Simulation summary

At the r2SCAN+rVV10 level, the Ti$_{8}$C$_{5}$(01$\bar{1}$2) [R$\bar{3}$m]/yttrium indium oxide (10$\bar{1}$0) [P6$_{3}$cm] interface shows a shortest interatomic distance across the interface of 1.84 Å and an interface dipole potential step ΔV of 0.76 eV.
At the r2SCAN+rVV10 level, Pm-3m NbO(100) on Pnma BiCuS2(001) shows a shortest interatomic distance across the interface of 2.46 Å and an interface dipole potential step ΔV of -1.71 eV.
At the r2SCAN+rVV10 level, the carbon(0001) [P6$_{3}$/mmc]/germanium dioxide (100) [P4$_{2}$/mnm] interface shows a shortest interatomic distance across the interface of 3.17 Å and an interface dipole potential step ΔV of -1.51 eV.
According to r2SCAN+rVV10, the antimony(0001) [R$\bar{3}$m]/Bi$_{2}$Te$_{2}$Se(0001) [R$\bar{3}$m] interface has a shortest interatomic distance across the interface of 3.63 Å and an interface dipole potential step ΔV of -0.145 eV.